Computed values

AsO5ScSr (C2/c)
functional: r2SCAN
vibrational contribution to the entropy at 50 K: 12.8 J/(mol K)
vibrational contribution to the entropy at 100 K: 44.0 J/(mol K)
vibrational contribution to the entropy at 200 K: 110.4 J/(mol K)
vibrational contribution to the entropy at 298 K: 164.8 J/(mol K)
vibrational contribution to the entropy at 600 K: 283.2 J/(mol K)
vibrational contribution to the entropy at 1000 K: 379.2 J/(mol K)

InMg (P4/mmm)
functional: r2SCAN
vibrational contribution to the entropy at 50 K: 12.6 J/(mol K)
vibrational contribution to the entropy at 100 K: 33.4 J/(mol K)
vibrational contribution to the entropy at 200 K: 62.8 J/(mol K)
vibrational contribution to the entropy at 298 K: 81.6 J/(mol K)
vibrational contribution to the entropy at 600 K: 115.8 J/(mol K)
vibrational contribution to the entropy at 1000 K: 141.2 J/(mol K)

ordered In0.5Ga1.5O3 (Cm)
functional: r2SCAN
vibrational contribution to the entropy at 50 K: 6.5 J/(mol K)
vibrational contribution to the entropy at 100 K: 24.5 J/(mol K)
vibrational contribution to the entropy at 200 K: 63.5 J/(mol K)
vibrational contribution to the entropy at 298 K: 97.5 J/(mol K)
vibrational contribution to the entropy at 600 K: 171.5 J/(mol K)
vibrational contribution to the entropy at 1000 K: 232.0 J/(mol K)

vanthoffite MgNa6O16S4
functional: r2SCAN
vibrational contribution to the entropy at 50 K: 43 J/(mol K)
vibrational contribution to the entropy at 100 K: 159 J/(mol K)
vibrational contribution to the entropy at 200 K: 373 J/(mol K)
vibrational contribution to the entropy at 298 K: 540 J/(mol K)
vibrational contribution to the entropy at 600 K: 910 J/(mol K)
vibrational contribution to the entropy at 1000 K: 1223 J/(mol K)

Nb4NiP (P4/mcc)
functional: r2SCAN
vibrational contribution to the entropy at 50 K: 9.0 J/(mol K)
vibrational contribution to the entropy at 100 K: 45.0 J/(mol K)
vibrational contribution to the entropy at 200 K: 117.0 J/(mol K)
vibrational contribution to the entropy at 298 K: 169.2 J/(mol K)
vibrational contribution to the entropy at 600 K: 268.8 J/(mol K)
vibrational contribution to the entropy at 1000 K: 344.4 J/(mol K)

Ge2Pt3 (Pnma)
functional: r2SCAN
vibrational contribution to the entropy at 50 K: 30.5 J/(mol K)
vibrational contribution to the entropy at 100 K: 82.0 J/(mol K)
vibrational contribution to the entropy at 200 K: 155.5 J/(mol K)
vibrational contribution to the entropy at 298 K: 202.5 J/(mol K)
vibrational contribution to the entropy at 600 K: 288.0 J/(mol K)
vibrational contribution to the entropy at 1000 K: 351.0 J/(mol K)

Nd2(C3H2O6)3·6H2O (R32)
functional: r2SCAN+rVV10
vibrational contribution to the entropy at 50 K: 69 J/(mol K)
vibrational contribution to the entropy at 100 K: 201 J/(mol K)
vibrational contribution to the entropy at 200 K: 461 J/(mol K)
vibrational contribution to the entropy at 298 K: 684 J/(mol K)
vibrational contribution to the entropy at 600 K: 1230 J/(mol K)
vibrational contribution to the entropy at 1000 K: 1744 J/(mol K)

PdSn3Sr (I4mm)
functional: r2SCAN
vibrational contribution to the entropy at 50 K: 40.0 J/(mol K)
vibrational contribution to the entropy at 100 K: 99.0 J/(mol K)
vibrational contribution to the entropy at 200 K: 176.5 J/(mol K)
vibrational contribution to the entropy at 298 K: 224.5 J/(mol K)
vibrational contribution to the entropy at 600 K: 310.5 J/(mol K)
vibrational contribution to the entropy at 1000 K: 374.0 J/(mol K)